DFT results

r²SCAN+U run on Y2Mo0.5Ti1.5O7 [Fd-3m], chemically disordered alloy finished: mixing energy = 4.3 meV/atom, interaction parameter = 0.125 eV per shared site, net spin moment = 0.09 μB/atom, density = 5.20 g/cm³, volume above Vegard's law = 0.1 %
r2SCAN run on FeSi-type AlPt finished: mean Bader basin volume (Pt) = 24.0 Å³, mean Bader basin volume (Al) = 5.0 Å³
WC run on AuLa3 [P4/mmm] finished: computed band gap = 0.00 eV
r2SCAN run on Al3Sr3Ge2 [Cmcm] (remark: metallic, and in good metals electrons carry most of the heat) finished: bulk over shear modulus = 1.37, longitudinal sound speed = 4.88 km/s, transverse sound speed = 2.97 km/s, mean sound speed = 3.28 km/s, Debye temperature = 324 K, minimum lattice thermal conductivity = 0.66 W/(m K)
LDA run on anatase titanium dioxide [I41/amd], -0.8% uniaxial strain parallel to [001] finished: computed smallest direct gap = 2.371 eV [experiment: unstrained TiO2 (anatase, I41/amd): smallest direct gap = 3.5 eV]
r2SCAN run on Au2ScCaSi2 [P-6m2] finished: interband ε2 (0.5 eV) = 24, interband ε2 (0.75 eV) = 26, interband ε2 (1 eV) = 20, interband ε2 (1.25 eV) = 16, interband ε2 (1.5 eV) = 14, interband ε2 (2 eV) = 13
DD-RSH-CAM run on ZnMg2Se2S [Cmc21], S vacancy defect finished: transition level above valence band (+2/0) = 2.42 eV, transition level below conduction band (+2/0) = 1.97 eV, transition level above valence band (0/-1) = 4.06 eV, transition level below conduction band (0/-1) = 0.33 eV, transition level above valence band (-1/-2) = 4.26 eV, transition level below conduction band (-1/-2) = 0.13 eV
r2SCAN run on YbGa2 [P6/mmm] finished: states at the Fermi level per eV per atom of its element (Yb 5d) = 0.52, states at the Fermi level per eV per atom of its element (Yb 4f) = 0.90, states at the Fermi level per eV per atom of its element (Ga 4s) = 0.013, states at the Fermi level per eV per atom of its element (Ga 4p) = 0.27
r2SCAN run on TiNbMn4 [R3m] finished: plasma frequency = 3.25 eV, rms Fermi velocity = 2.59 ×10⁵ m/s, resistivity times mean free path = 13.1 ×10⁻¹⁶ Ω m², lowest plasma frequency = 2.88 eV, highest plasma frequency = 3.88 eV, resistivity times mean free path along best axis = 9.47 ×10⁻¹⁶ Ω m²
r2SCAN run on SiO2 (silica) [Imma] finished: hydrostatic bulk modulus = 83.5 GPa [experiment: SiO2 (amorphous, silica glass): bulk modulus = 37 GPa]
DD-RSH-CAM run on Ga2Ba4O7 [P21/c], K substitutional on Ba, atomic position 4e: 0.25, 0.55, 0.79 (remark: further charges may be stable) finished: transition level above valence band (0/-1) = 2.04 eV, transition level below conduction band (0/-1) = 4.53 eV
r²SCAN + spin-orbit coupling run on In2Ba3O6 [I4/mmm], free holes finished: Seebeck coefficient at 600 K (doping 1e+18 per cm³) = 664 μV/K, Seebeck coefficient at 600 K (doping 1e+19 per cm³) = 466 μV/K, Seebeck coefficient at 600 K (doping 1e+20 per cm³) = 272 μV/K, Seebeck coefficient at 600 K (doping 1e+21 per cm³) = 116 μV/K
PBEsol run on CuRh5 (110) surface [P4/mmm], thickness t = 5.7 Å finished: density of states within about 0.2 eV of the Fermi level = 1.758 states/eV per atom
r²SCAN shifted to the HSE06 gap run on diamond-cubic germanium finished: direct absorption at 589 nm = 14 per μm, efficiency of an ideal solar cell 0.5 μm thick by direct absorption = 22.6 %
r2SCAN run on Ni9NdSi2 [I41/amd] finished: mean Bader charge (Nd) = 1.63 e, mean Bader charge (Ni) = -0.28 e, mean Bader charge (Si) = 0.42 e
r2SCAN run on Pa2H5 [Ibam] finished: mean Bader charge (Pa) = 1.64 e, mean Bader charge (H) = -0.66 e